## Sc9Mg3O2 (P-3m1), Mg and Sc on each other's sites, charge: 0
r²SCAN results
swap energy ΔE_swap for two nearby atoms: 0.74 eV

## hexagonal RuZn2Si (P6_3/mmc)
r²SCAN results
plasma energy ħω_p: 5.36 eV
RMS Fermi velocity: 6.61 ×10⁵ m/s
ρ·λ: 13.2 ×10⁻¹⁶ Ω m²
lowest free-carrier plasma energy: 3.52 eV
maximum plasma frequency: 6.08 eV
resistivity scaling figure of merit ρλ for the best axis: 10.9 ×10⁻¹⁶ Ω m²

## Li3NpAs2 (P-3m1)
HSE results
computed spin-resolved band gap (one channel): 1.44 eV

## triclinic C6H16Cl2P2Sn (P-1)
r²SCAN+rVV10 results
second-order elastic constant C11: 20.2 GPa
second-order elastic constant C12: 7.2 GPa
second-order elastic constant C13: 11.7 GPa
second-order elastic constant C22: 22.5 GPa
second-order elastic constant C23: 8.5 GPa
second-order elastic constant C33: 21.6 GPa

## hexagonal Sc3CoGa5 (P-62m), dilute Al impurity
r²SCAN results
remark: it replaces Ga
ΔH_sol at saturation: -0.14 eV
relaxation volume ΔV_rel: 0.7 Å³ per solute atom

## cubic TaNbWMo (F-43m), +2.25% strain along [001], no Poisson relaxation
HISS results
computed energy gap: 0.0 eV

## Cd0.5Zn0.5S–Ge heterointerface, (110) orientation, at the in-plane lattice constant of GaAs
HSE06 with spin–orbit coupling results
remark: this method failed a lab check: barrier for electrons
conduction band offset Ec(second layer) − Ec(first layer): 0.203 eV

## tetragonal Hf4NbRu5 (P4/mmm)
r²SCAN results
reflectance dip wavelength: 400 nm
reflectance at the dip: 50 %

## orthorhombic Ge2Sn4SiC (Amm2), -1.6% strain applied along the [100] axis
HSE results
remark: without LO-TO splitting
top zone-centre optical mode: 515 cm⁻¹

## rhombohedral YOF (R-3m), interstitial Fe
HSE results
remark: further charges may be stable
zero-phonon line for electron capture in charge state +2: 3.71 eV
dFC (electron capture, initial charge state +2): 1.14 eV
mean phonon energy Eph for capture of an electron by the +2 charge state: 56 meV
lower bound on the Huang–Rhys factor S for electron capture in charge state +2: 20.5
classical barrier for nonradiative electron capture in the +2 charge state: 1.44 eV
free-to-bound emission peak (radiative electron capture, initial q = +2): 2.56 eV

## tetragonal LiInPo2 (P-4m2)
r²SCAN+rVV10 results
density: 6.36 g cm⁻³
E_coh per atom: 2.81 eV atom⁻¹

## hexagonal Ba3LaRuIrO9 (P6_3mc)
r²SCAN results
Ru 4d orbital occupancy per atom: 5.6
centre of gravity of the occupied Ru 4d states with respect to the top of the valence band: -5.07 eV
Ir 5d orbital occupancy per atom: 6.6
centre of gravity of the occupied Ir 5d states with respect to the top of the valence band: -3.81 eV
O 2p orbital occupancy per atom: 4.9
centre of gravity of the occupied O 2p states with respect to the top of the valence band: -3.53 eV

## demicheleite-(I) (BiSI) (Pnma), at 300 K
r²SCAN+rVV10 results
50% thermal conductivity accumulation frequency: 34 cm⁻¹
90% thermal conductivity accumulation frequency: 100 cm⁻¹

## AgZn2GaS4 (I-42m), at 300 K
r²SCAN results
median phonon mean free path for heat conduction: 87 nm
median vg of heat-carrying phonons: 2.2 km/s
κ-weighted median phonon relaxation time: 39 ps

## rhombohedral CdHgS2 (R3m), at 3 GPa
HSE results
lowest optical phonon frequency at Γ (imaginary shown as negative): 21.81 cm⁻¹

## tetragonal Mn2Rh9Zn (P4/mmm)
r²SCAN results
mean Mn Bader volume: 9.7 Å³
mean Rh Bader volume: 14.9 Å³
mean Zn Bader volume: 10.3 Å³

## cubic Co7Ni (Fm-3m)
r²SCAN results
reflectance dip wavelength: 470 nm
reflectance at the dip: 56 %

## amorphous InGaZnO4, Os on In's site
HSE results
remark: this method missed its lab check; a learned potential made the glass
spread (1σ) across sites of the vertical defect level above Ev for charge +3 to +2: 0.31 eV
spread (1σ) across sites of the vertical defect level above Ev for charge +1 to +2: 0.40 eV
spread (1σ) across sites of the vertical defect level above Ev for charge 0 to +1: 0.42 eV

## orthorhombic Y3RuO7 (C222_1)
r²SCAN results
bulk modulus B: 147 GPa

## hexagonal CoCd (P6/mmm), moments aligned ↑↑↓
GGA-PBEsol results
max. atomic spin moment ms: 0.814 μ_B

## BaAlGeH (P3m1), at 600 K
r²SCAN results
3rd-order/2nd-order force ratio in percent for thermal displacements with classical statistics: 28
percentage of lattice thermal conductivity from wave-like tunnelling: 2

## MgVO2 (Fd-3m)
r²SCAN+U results
E_form: -2.6 eV atom⁻¹

## Bi (0001) [R-3m] on In6WO12 (0001) [R-3]
r²SCAN+rVV10 results
remark: this method failed a lab check: work of separation
work of separation: 0.41 J/m^2

## monoclinic RbHgF4 (C2/c)
r²SCAN results
electron effective mass mn* (density of states): 19 m_0
electron effective density of states (Nc) at 300 K: 2.1e+21 cm^-3
ΔE to next CB (same spin): 0.00 eV
effective hole mass: 30 m_0
effective hole mass for density of states calculations: 22 m_0
hole effective density of states (Nv) at 300 K: 2.5e+21 cm^-3